crystal & space group & theory & reflectance (450 nm) [%] & reflectance (550 nm) [%] & reflectance (633 nm) [%] & reflectance (650 nm) [%] \\
\hline
YTa$_2$Al$_4$ & I4/mmm & DFT-r2SCAN & 56 & 51 & 50 & 49 \\
Y$_3$Ag$_3$Al$_8$ & Immm & DFT-r2SCAN & 60 & 58 & 60 & 60 \\